Calculated properties

| compound | symmetry | method | remark | net moment per formula unit [μB] |
|---|---|---|---|---|
| Ra6TmAc(BO3)6 | R-3, rhombohedral | r²SCAN | 4f moments left out | 0.00 |
| Sr3InN | Pm-3m, cubic | DFT-LDA | - | 0.00 |
| HfFe6Sn6 | P6/mmm | r²SCAN | - | 0.00 |
| InAlSe3S2 | Cc, monoclinic | r²SCAN | - | 0.00 |